DFT results

## In3GaN4 in I-42m
PBEsol on HSE06 bands with spin–orbit coupling results
remark: doubtful
electron mobility along the c axis at 300 K: 3163 cm²/Vs
mobility of electrons along the normal to the strained plane at T = 300 K: 3163 cm²/Vs
c-axis hole mobility at 300 K: 64.33 cm²/Vs
out-of-plane hole mobility at 300 K (normal to the strain plane): 64.33 cm²/Vs